Calculated properties

1. TaWNi6 (Pmm2): r2SCAN volume 12 Å³/atom
2. monoclinic Ca3(SeO3)2I2 (#15): r2SCAN volume 19 Å³/atom
3. orthorhombic CsGd2CuSe3S (#63): r2SCAN+rVV10 volume 27 Å³/atom
4. monoclinic Ag3Ga2BiSe6 (#12): r2SCAN volume 22 Å³/atom
5. cubic Ru3Ge4As3 (#229): r2SCAN volume 16 Å³/atom
6. TaNbCo2 (P21/m): r2SCAN volume 14 Å³/atom
7. cubic CsZnH3 (#221): LAK volume 14 Å³/atom
8. rhombohedral AgCu2NiCl6 (#148): r2SCAN+U volume 21 Å³/atom